r²SCAN + spin-orbit coupling gives CdK₄As₂ [R3̄m] (remark: The undoped crystal's own electrons and holes change the coefficient by 10 μV/K or more up to 10¹⁹ per cm³ at 900 K, and the second set's often at heavier doping and lower temperature too. Those values, of which some even have their sign reversed, hang on the gap, and on giving electrons and holes the same relaxation time. r2SCAN usually makes a gap too narrow. HSE06 gives these bands a gap of 1.28 eV) a undoped Seebeck coefficient (600 K) of -744 μV/K and a undoped Seebeck coefficient (900 K) of -510 μV/K.
r²SCAN + spin-orbit coupling gives ordered In₀.₅Al₀.₅Se [I4/mcm] (remark: The undoped crystal's own electrons and holes change the coefficient by 10 μV/K or more up to 10²¹ per cm³ at 300 K, up to 10²¹ at 600 K and up to 10²¹ at 900 K, and the second set's often at heavier doping and lower temperature too. Those values, of which some even have their sign reversed, hang on the overlap, and on giving electrons and holes the same relaxation time. r2SCAN can close a real gap. HSE06 gives these bands no gap) a undoped Seebeck coefficient (a, 300 K) of 30 μV/K, a undoped Seebeck coefficient (a, 600 K) of 54 μV/K, a undoped Seebeck coefficient (a, 900 K) of 69 μV/K, a undoped Seebeck coefficient (c, 300 K) of -13 μV/K, a undoped Seebeck coefficient (c, 600 K) of -22 μV/K and a undoped Seebeck coefficient (c, 900 K) of -26 μV/K.
HSE06 + spin-orbit coupling predicts that K2AgBi [Cmcm] has a undoped Seebeck coefficient (600 K) of -594 μV/K and a undoped Seebeck coefficient (900 K) of -421 μV/K.
r²SCAN + spin-orbit coupling predicts that AlAuTe [C2/m] (remark: The undoped crystal's own electrons and holes change the coefficient by 10 μV/K or more up to 10²⁰ per cm³ at 300 K, up to 10²⁰ at 600 K and up to 10²⁰ at 900 K, and the second set's often at heavier doping and lower temperature too. Those values, of which some even have their sign reversed, hang on the overlap, and on giving electrons and holes the same relaxation time. r2SCAN can close a real gap. HSE06 gives these bands no gap) has a undoped Seebeck coefficient (300 K) of -8 μV/K, a undoped Seebeck coefficient (600 K) of -13 μV/K and a undoped Seebeck coefficient (900 K) of -13 μV/K.
HSE06 + spin-orbit coupling gives Ni₄Zr₃Ge₄ [Immm] a undoped Seebeck coefficient (a, 300 K) of 13 μV/K, a undoped Seebeck coefficient (a, 600 K) of 23 μV/K, a undoped Seebeck coefficient (a, 900 K) of 27 μV/K, a undoped Seebeck coefficient (b, 300 K) of 27 μV/K, a undoped Seebeck coefficient (b, 600 K) of 40 μV/K and a undoped Seebeck coefficient (b, 900 K) of 36 μV/K.
r²SCAN + spin-orbit coupling gives CuLaTeS [P2₁/c] (remark: The undoped crystal's own electrons and holes change the coefficient by 10 μV/K or more up to 10¹⁸ per cm³ at 600 K and up to 10¹⁹ at 900 K, and the second set's often at heavier doping and lower temperature too. Those values hang on the gap, and on giving electrons and holes the same relaxation time. r2SCAN usually makes a gap too narrow. HSE06 gives these bands a gap of 0.87 eV) a undoped Seebeck coefficient (300 K) of -44 μV/K, a undoped Seebeck coefficient (600 K) of -62 μV/K and a undoped Seebeck coefficient (900 K) of -50 μV/K.
HSE06 + spin-orbit coupling predicts that K₄P₃ [Cmcm] has a undoped Seebeck coefficient (a, 300 K) of -3 μV/K, a undoped Seebeck coefficient (a, 600 K) of -7 μV/K and a undoped Seebeck coefficient (a, 900 K) of -10 μV/K.
r²SCAN + spin-orbit coupling gives SnKSb [P6₃mc] (remark: The undoped crystal's own electrons and holes change the coefficient by 10 μV/K or more up to 10¹⁸ per cm³ at 600 K and up to 10¹⁹ at 900 K, and the second set's often at heavier doping and lower temperature too. Those values, of which some even have their sign reversed, hang on the gap, and on giving electrons and holes the same relaxation time. r2SCAN usually makes a gap too narrow. HSE06 gives these bands a gap of 0.64 eV) a undoped Seebeck coefficient (300 K) of -110 μV/K, a undoped Seebeck coefficient (600 K) of -132 μV/K and a undoped Seebeck coefficient (900 K) of -132 μV/K.
r²SCAN + spin-orbit coupling gives spinel magnesium scandium selenide [Fd3̄m] a undoped Seebeck coefficient (900 K) of -99 μV/K.
HSE06 + spin-orbit coupling predicts that TiLaAsO₂ [Cmcm] has a undoped Seebeck coefficient (a, 300 K) of -150 μV/K, a undoped Seebeck coefficient (a, 600 K) of -97 μV/K, a undoped Seebeck coefficient (a, 900 K) of -75 μV/K, a undoped Seebeck coefficient (b, 300 K) of 119 μV/K, a undoped Seebeck coefficient (b, 600 K) of 70 μV/K and a undoped Seebeck coefficient (b, 900 K) of 31 μV/K.
r²SCAN + spin-orbit coupling predicts that SnBa₂SbAs [P2₁/m] (remark: The undoped crystal's own electrons and holes change the coefficient by 10 μV/K or more up to 10¹⁹ per cm³ at 300 K, up to 10²⁰ at 600 K and up to 10²⁰ at 900 K, and the second set's often at heavier doping and lower temperature too. Those values, of which some even have their sign reversed, hang on the gap, and on giving electrons and holes the same relaxation time. r2SCAN usually makes a gap too narrow. HSE06 gives these bands a gap of 0.28 eV) has a undoped Seebeck coefficient (best conducting, 300 K) of -181 μV/K, a undoped Seebeck coefficient (best conducting, 600 K) of -140 μV/K, a undoped Seebeck coefficient (best conducting, 900 K) of -135 μV/K, a undoped Seebeck coefficient (second, 300 K) of -82 μV/K, a undoped Seebeck coefficient (second, 600 K) of -58 μV/K and a undoped Seebeck coefficient (second, 900 K) of -39 μV/K.
r²SCAN + spin-orbit coupling predicts that NiNbB₂ [Pnma] (remark: The undoped crystal's own electrons and holes change the coefficient by 10 μV/K or more up to 10²¹ per cm³ at 300 K, up to 10²¹ at 600 K and up to 10²¹ at 900 K, and the second set's often at heavier doping and lower temperature too. Those values, of which some even have their sign reversed, hang on the overlap, and on giving electrons and holes the same relaxation time. r2SCAN can close a real gap) has a undoped Seebeck coefficient (c, 600 K) of 2 μV/K and a undoped Seebeck coefficient (c, 900 K) of 0 μV/K.
HSE06 + spin-orbit coupling gives Ga4As3N [P-43m] a undoped Seebeck coefficient (300 K) of -10 μV/K, a undoped Seebeck coefficient (600 K) of -12 μV/K and a undoped Seebeck coefficient (900 K) of -7 μV/K.
r²SCAN + spin-orbit coupling gives cubic Ca₃AsN (remark: The undoped crystal's own electrons and holes change the coefficient by 10 μV/K or more up to 10¹⁸ per cm³ at 900 K, and the second set's often at heavier doping and lower temperature too. Those values hang on the gap, and on giving electrons and holes the same relaxation time. r2SCAN usually makes a gap too narrow. HSE06 gives these bands a gap of 1.44 eV) a undoped Seebeck coefficient (600 K) of -48 μV/K and a undoped Seebeck coefficient (900 K) of -49 μV/K.
r²SCAN + spin-orbit coupling gives hexagonal BiRb₃ (remark: The undoped crystal's own electrons and holes change the coefficient by 10 μV/K or more up to 10²⁰ per cm³ at 300 K, up to 10²¹ at 600 K and up to 10²¹ at 900 K, and the second set's often at heavier doping and lower temperature too. Those values, of which some even have their sign reversed, hang on the overlap, and on giving electrons and holes the same relaxation time. r2SCAN can close a real gap. HSE06 gives these bands no gap) a undoped Seebeck coefficient (300 K) of -52 μV/K, a undoped Seebeck coefficient (600 K) of -70 μV/K and a undoped Seebeck coefficient (900 K) of -80 μV/K.
HSE06 + spin-orbit coupling predicts that BiCa₂ [I4/mmm] has a undoped Seebeck coefficient (a, 300 K) of -292 μV/K, a undoped Seebeck coefficient (a, 600 K) of -250 μV/K, a undoped Seebeck coefficient (a, 900 K) of -216 μV/K, a undoped Seebeck coefficient (c, 300 K) of 309 μV/K, a undoped Seebeck coefficient (c, 600 K) of 185 μV/K and a undoped Seebeck coefficient (c, 900 K) of 80 μV/K.
r²SCAN + spin-orbit coupling predicts that Sn₃As₄ [P4̄3m] (remark: The undoped crystal's own electrons and holes change the coefficient by 10 μV/K or more up to 10¹⁹ per cm³ at 900 K, and the second set's often at heavier doping and lower temperature too. Those values hang on the gap, and on giving electrons and holes the same relaxation time. r2SCAN usually makes a gap too narrow. HSE06 gives these bands a gap of 1.09 eV) has a undoped Seebeck coefficient (600 K) of -258 μV/K and a undoped Seebeck coefficient (900 K) of -170 μV/K.
r²SCAN + spin-orbit coupling predicts that Cd2TeSe [P3m1] (remark: The undoped crystal's own electrons and holes change the coefficient by 10 μV/K or more up to 10¹⁸ per cm³ at 600 K and up to 10¹⁹ at 900 K, and the second set's often at heavier doping and lower temperature too. Those values, of which some even have their sign reversed, hang on the gap, and on giving electrons and holes the same relaxation time. r2SCAN usually makes a gap too narrow. HSE06 gives these bands a gap of 0.78 eV) has a undoped Seebeck coefficient (a, 300 K) of -272 μV/K, a undoped Seebeck coefficient (a, 600 K) of -164 μV/K, a undoped Seebeck coefficient (a, 900 K) of -123 μV/K, a undoped Seebeck coefficient (c, 300 K) of -778 μV/K, a undoped Seebeck coefficient (c, 600 K) of -434 μV/K and a undoped Seebeck coefficient (c, 900 K) of -318 μV/K.
HSE06 + spin-orbit coupling gives Ag₂SiP₂ [I4̄2d] a undoped Seebeck coefficient (a, 300 K) of -573 μV/K, a undoped Seebeck coefficient (a, 600 K) of -335 μV/K, a undoped Seebeck coefficient (a, 900 K) of -255 μV/K, a undoped Seebeck coefficient (c, 300 K) of 816 μV/K, a undoped Seebeck coefficient (c, 600 K) of 417 μV/K and a undoped Seebeck coefficient (c, 900 K) of 281 μV/K.
r²SCAN + spin-orbit coupling gives cesium uranyl bromide [P2₁/c] (remark: The holes are so heavy that they may hop rather than move in bands, which the calculation assumes) a undoped Seebeck coefficient (second, 900 K) of 1026 μV/K and a undoped Seebeck coefficient (third, 900 K) of 1042 μV/K.
HSE06 + spin-orbit coupling predicts that Ca3ZnON2 [P4/mmm] has a undoped Seebeck coefficient (a, 900 K) of 32 μV/K and a undoped Seebeck coefficient (c, 900 K) of -71 μV/K.
r²SCAN + spin-orbit coupling gives Cu2MgSiSe2S2 [C2] a undoped Seebeck coefficient (best conducting, 900 K) of -640 μV/K, a undoped Seebeck coefficient (second, 900 K) of -642 μV/K and a undoped Seebeck coefficient (third, 900 K) of -732 μV/K.
HSE06 + spin-orbit coupling gives SnPdS₃ [C2/m] a undoped Seebeck coefficient (900 K) of -526 μV/K.
HSE06 + spin-orbit coupling predicts that SnBiAgS₃ [P2₁/m] has a undoped Seebeck coefficient (best conducting, 600 K) of 175 μV/K, a undoped Seebeck coefficient (best conducting, 900 K) of 70 μV/K, a undoped Seebeck coefficient (second, 600 K) of -284 μV/K, a undoped Seebeck coefficient (second, 900 K) of -226 μV/K and a undoped Seebeck coefficient (third, 900 K) of -81 μV/K.
r²SCAN + spin-orbit coupling predicts that Sn₂AgTeS₃ [R3̄m] (remark: The undoped crystal's own electrons and holes change the coefficient by 10 μV/K or more up to 10¹⁹ per cm³ at 300 K, up to 10²⁰ at 600 K and up to 10²¹ at 900 K, and the second set's often at heavier doping and lower temperature too. Those values, of which some even have their sign reversed, hang on the gap, and on giving electrons and holes the same relaxation time. r2SCAN usually makes a gap too narrow. HSE06 gives these bands a gap of 0.49 eV) has a undoped Seebeck coefficient (a, 300 K) of -289 μV/K, a undoped Seebeck coefficient (a, 600 K) of -196 μV/K, a undoped Seebeck coefficient (a, 900 K) of -168 μV/K, a undoped Seebeck coefficient (c, 300 K) of 221 μV/K, a undoped Seebeck coefficient (c, 600 K) of 124 μV/K and a undoped Seebeck coefficient (c, 900 K) of 83 μV/K.
r²SCAN + spin-orbit coupling gives Ba₃Si₄P₆ [P2₁/m] (remark: The undoped crystal's own electrons and holes change the coefficient by 10 μV/K or more up to 10¹⁹ per cm³ at 900 K, and the second set's often at heavier doping and lower temperature too. Those values hang on the gap, and on giving electrons and holes the same relaxation time. r2SCAN usually makes a gap too narrow. HSE06 gives these bands a gap of 1.08 eV) a undoped Seebeck coefficient (best conducting, 600 K) of -546 μV/K, a undoped Seebeck coefficient (best conducting, 900 K) of -454 μV/K, a undoped Seebeck coefficient (second, 600 K) of 445 μV/K, a undoped Seebeck coefficient (second, 900 K) of 368 μV/K, a undoped Seebeck coefficient (third, 600 K) of 207 μV/K and a undoped Seebeck coefficient (third, 900 K) of 94 μV/K.
r²SCAN + spin-orbit coupling predicts that VCu₂RbS₄ [Ama2] (remark: The undoped crystal's own electrons and holes change the coefficient by 10 μV/K or more up to 10¹⁸ per cm³ at 900 K, and the second set's often at heavier doping and lower temperature too. Those values hang on the gap, and on giving electrons and holes the same relaxation time. r2SCAN usually makes a gap too narrow) has a undoped Seebeck coefficient (a, 600 K) of 1008 μV/K, a undoped Seebeck coefficient (a, 900 K) of 698 μV/K, a undoped Seebeck coefficient (c, 600 K) of 560 μV/K and a undoped Seebeck coefficient (c, 900 K) of 442 μV/K.
r²SCAN + spin-orbit coupling predicts that EuGe2-type calcium disilicide (remark: The undoped crystal's own electrons and holes change the coefficient by 10 μV/K or more up to 10²¹ per cm³ at 300 K, up to 10²¹ at 600 K and up to 10²¹ at 900 K, and the second set's often at heavier doping and lower temperature too. Those values, of which some even have their sign reversed, hang on the overlap, and on giving electrons and holes the same relaxation time. r2SCAN can close a real gap) has a undoped Seebeck coefficient (300 K) of -11 μV/K, a undoped Seebeck coefficient (600 K) of -22 μV/K and a undoped Seebeck coefficient (900 K) of -31 μV/K.
r²SCAN + spin-orbit coupling predicts that selenium [C222₁] has a undoped Seebeck coefficient (a, 900 K) of -46 μV/K, a undoped Seebeck coefficient (b, 900 K) of 89 μV/K and a undoped Seebeck coefficient (c, 900 K) of -323 μV/K.
r²SCAN + spin-orbit coupling predicts that AuLaGe [P6₃mc] (remark: The undoped crystal's own electrons and holes change the coefficient by 10 μV/K or more up to 10²⁰ per cm³ at 300 K, up to 10²⁰ at 600 K and up to 10²¹ at 900 K, and the second set's often at heavier doping and lower temperature too. Those values, of which some even have their sign reversed, hang on the overlap, and on giving electrons and holes the same relaxation time. r2SCAN can close a real gap) has a undoped Seebeck coefficient (300 K) of -8 μV/K and a undoped Seebeck coefficient (900 K) of -7 μV/K.
r²SCAN + spin-orbit coupling predicts that BaLiAs [P6̄m2] (remark: The undoped crystal's own electrons and holes change the coefficient by 10 μV/K or more up to 10¹⁸ per cm³ at 900 K, and the second set's often at heavier doping and lower temperature too. Those values hang on the gap, and on giving electrons and holes the same relaxation time. r2SCAN usually makes a gap too narrow. HSE06 gives these bands a gap of 1.20 eV) has a undoped Seebeck coefficient (600 K) of -106 μV/K and a undoped Seebeck coefficient (900 K) of -6 μV/K.
HSE06 + spin-orbit coupling predicts that ThGeS [I4/mmm] has a undoped Seebeck coefficient (300 K) of 34 μV/K, a undoped Seebeck coefficient (600 K) of 55 μV/K and a undoped Seebeck coefficient (900 K) of 57 μV/K.